DFT results

When rock-salt BaTe [Fm-3m] (-2% biaxial strain in the (110) plane) is calculated with LDA (remark: doubtful), the conduction-band effective mass is 0.33 m_0.
We ran r2SCAN on InAlSiO4 [P63] and found that its conduction-band effective mass is 0.70 m_0.
We ran r2SCAN on N₃TaTi [Cmcm, orthorhombic] and found that its net magnetization is 0.00 Bohr magnetons per atom.
We ran PBEsol on CaSb₂Zn [P4/nmm, tetragonal] and found that its enthalpy of formation is -0.53 eV per atom.
We ran PBEsol on GaAlBAs3 [P3m1] (remark: without LO-TO splitting) and found that its highest Γ-point phonon frequency is 626 cm⁻¹.
When AlAs (aluminium arsenide) is calculated with HSE06, the calculated smallest direct gap is 2.866 eV. Measurements on it find a smallest direct gap of 3.02 eV.
When hcp Ru [P63/mmc] (at 6 GPa) is calculated with GFN1-xTB (tight binding) (remark: without LO-TO splitting), the highest Γ-point phonon frequency is 222 cm⁻¹.
When ClCsF₆Te [R3m, rhombohedral] is calculated with r2SCAN, the calculated band gap is 0.82 eV.